Crystal  Space group  Case  Method  Result  measured
Ca2NdRuO6  Pc  -  PET-OMat corrected by r2SCAN, by thermodynamic integration  enthalpy of fusion from a DFT-corrected potential 109 kJ/mol; volume change on melting (DFT-corrected potential) 5.0 %; melting point 1771 K  -
Sc2NiGa8  P4/mmm  -  first-order quasi-harmonic phonons in HSE06 (with r2SCAN's k-mesh correction)  HSE06 direction-averaged linear CTE at room temperature 16.9 ×10⁻⁶ K⁻¹; mean α_L (HSE06, 300–1000 K) 17.7 ×10⁻⁶ K⁻¹; average Grüneisen parameter at room temperature (HSE06) 1.84; rate of pressure rise with temperature at constant volume (HSE06, 300 K) 4.40 MPa/K; HSE06-calculated bulk modulus in the Reuss approximation at room temperature 82.9 GPa; HSE06 isobaric heat capacity at room temperature 270 J/(mol K)  -
half-Heusler MgNiBi  -  -  r²SCAN  heat capacity at 50 K and constant volume 24.9 J/(mol K); heat capacity at 100 K and constant volume 50.4 J/(mol K); heat capacity at 200 K and constant volume 66.9 J/(mol K); heat capacity at 298 K and constant volume 71.1 J/(mol K); heat capacity at 600 K and constant volume 73.8 J/(mol K); heat capacity at 1000 K and constant volume 74.4 J/(mol K)  -
Mn4Co11Ge5  R-3m  -  r²SCAN  E_above_hull 3 meV/atom; atomisation energy per atom 4.44 eV/atom; DOS at E_F 0.37 per eV per atom; Sommerfeld constant without mass enhancement 17.6 mJ/(mol K²); theoretical density 8.87 g/cm3  -
β-lanthanum pentaborate (LaB5O9)  -  -  r²SCAN  heat capacity at 50 K and constant volume 24 J/(mol K); heat capacity at 100 K and constant volume 68 J/(mol K); heat capacity at 200 K and constant volume 140 J/(mol K); heat capacity at 298 K and constant volume 196 J/(mol K); heat capacity at 600 K and constant volume 296 J/(mol K); heat capacity at 1000 K and constant volume 340 J/(mol K)  -
SnCo3Ge2  P6/mmm  -  PBEsol+DMFT  γ 5.922 mJ/(mol K²)  -
vanadium monoboride (VB)  Pnma  -  PBEsol+DMFT  γ 1.546 mJ/(mol K²)  -
TaPt2  I4/mmm  -  r²SCAN  E_above_hull 0.0 meV/atom; atomisation energy per atom 7.25 eV/atom; DOS at E_F 0.38 per eV per atom; Sommerfeld constant without mass enhancement 2.67 mJ/(mol K²); theoretical density 19.57 g/cm3; formation enthalpy with spin-orbit coupling -0.793 eV/atom  -
Ce3B2N4  Immm  -  r²SCAN  E_above_hull 0.0 meV/atom; DOS at E_F 0.63 per eV per atom; Sommerfeld constant without mass enhancement 13.41 mJ/(mol K²); theoretical density 7.10 g/cm3  density 6.86 g/cm³ (orthorhombic, single crystal, calculated from X-ray cell)
Rb3OI  P63/mmc  -  r2SCAN+rVV10  S_vib(50 K) 64.0 J/(mol K); S_vib(100 K) 126.5 J/(mol K); S_vib(200 K) 202.5 J/(mol K); S_vib(298 K) 250.0 J/(mol K); S_vib(600 K) 336.0 J/(mol K); S_vib(1000 K) 399.0 J/(mol K)  -
Na2Li3FeO4  Pnnm  -  r2SCAN+U  heat capacity at 50 K and constant volume 22 J/(mol K); heat capacity at 100 K and constant volume 74 J/(mol K); heat capacity at 200 K and constant volume 152 J/(mol K); heat capacity at 298 K and constant volume 192 J/(mol K); heat capacity at 600 K and constant volume 232 J/(mol K); heat capacity at 1000 K and constant volume 243 J/(mol K)  -
GaAlAs2  P21/m  -  PBEsol  lowest ω_opt(Γ) (< 0 if imaginary) 45.20 1/cm; mean coefficient of linear thermal expansion at room temperature 5.614 ×10⁻⁶ K⁻¹; heat-capacity-weighted average of the mode Grüneisen parameters at room temperature 0.674; constant-pressure heat capacity at room temperature 91.48 J/(mol K); S(298.15 K) 123.88 J/(mol K)  -
MgZrRhPd  F-43m  -  r²SCAN  E_above_hull 51 meV/atom; atomisation energy per atom 4.98 eV/atom; DOS at E_F 0.55 per eV per atom; Sommerfeld constant without mass enhancement 5.16 mJ/(mol K²); theoretical density 8.06 g/cm3  -
Nb4Ni4SiGe3  I4mm  -  PBEsol+DMFT  γ 30.84 mJ/(mol K²)  -
tin(IV) sulfide (SnS2)  I-42d  -  a learned potential, harmonic, at constant volume, without any electrons' part, on a structure that the potential relaxed and DFT didn't  lattice specific heat C_v at 298 K (harmonic phonons, ML potential) 66.9 J/(mol K)  SnS2 (P-3m1): heat capacity 70.1 J/(mol K) (298.15 K)
Hf2ZrTiSi2  Fmm2  -  PBEsol+DMFT  γ 8.178 mJ/(mol K²)  -
RhNi3  -  (100)-oriented film, ~8 Å thick ({0001} of the parent hexagonal lattice)  PBEsol+DMFT  γ 58.44 mJ/(mol K²)  -
hexagonal FeInO3  P63/mmc  -  harmonic phonons (r2SCAN+U, with PBEsol+U's Born charges)  harmonic lattice specific heat at T = 298 K at the r²SCAN+U level 97.0 J/(mol K)  -
NiPt2  C2/m  -  r²SCAN  E_above_hull 30 meV/atom; atomisation energy per atom 5.43 eV/atom; DOS at E_F 0.75 per eV per atom; Sommerfeld constant without mass enhancement 5.28 mJ/(mol K²); theoretical density 17.74 g/cm3; formation enthalpy with spin-orbit coupling -0.081 eV/atom  -
BaPt2SnSb  P4/nmm  -  r²SCAN  E_above_hull 13 meV/atom; atomisation energy per atom 4.73 eV/atom; DOS at E_F 0.46 per eV per atom; Sommerfeld constant without mass enhancement 5.50 mJ/(mol K²); theoretical density 10.56 g/cm3; formation enthalpy with spin-orbit coupling -0.855 eV/atom  -
Ag2PdO2  Immm  -  r²SCAN  S_vib(50 K) 27.0 J/(mol K); S_vib(100 K) 64.0 J/(mol K); S_vib(200 K) 121.0 J/(mol K); S_vib(298 K) 162.0 J/(mol K); S_vib(600 K) 243.0 J/(mol K); S_vib(1000 K) 305.5 J/(mol K)  -
Sc2Mn4SiGeC2  Amm2  [100]–[001] shear strain: +6.75%  PBEsol+DMFT  γ 85.41 mJ/(mol K²)  -
WIr2Co  Ama2  -  PBEsol+DMFT  γ 10.144 mJ/(mol K²)  -
CaPbMo2O8  I-4  -  PBEsol  average high-frequency dielectric constant 4.825; mean coefficient of linear thermal expansion at room temperature 13.83 ×10⁻⁶ K⁻¹; heat-capacity-weighted average of the mode Grüneisen parameters at room temperature 1.366; constant-pressure heat capacity at room temperature 236.3 J/(mol K); S(298.15 K) 284.2 J/(mol K); static refractive index n(0) averaged over directions 2.197  -